{"compound": "Mo₂Se₈TaV", "space_group": "#25", "method": "rVV10", "net moment [μB/atom]": 0.05}
{"compound": "CdHg₂Se₃", "space_group": "#44", "method": "r2SCAN meta-GGA", "net moment [μB/atom]": 0.00}
{"compound": "HfS₂Te₂V", "space_group": "#187", "method": "SCAN", "net moment [μB/atom]": 0.17}
{"compound": "AuSi₃Sr₂", "space_group": "#69", "method": "r2SCAN meta-GGA", "net moment [μB/atom]": 0.00}
{"compound": "C₅H₄O₃N₂S₂", "space_group": "#2", "method": "r²SCAN+rVV10", "net moment [μB/atom]": 0.00}
{"compound": "Co₃Ir₄Ni₃", "space_group": "#123", "system": "(1+1) SL", "method": "vdW-DF-cx", "remark": "doubtful", "net moment [μB/atom]": 0.45}
{"compound": "FeNi₄Zr", "space_group": "#216", "method": "r2SCAN meta-GGA", "net moment [μB/atom]": 0.69}
{"compound": "Bi₂CLa₂Sc₂", "space_group": "#139", "method": "r²SCAN+rVV10", "net moment [μB/atom]": 0.17}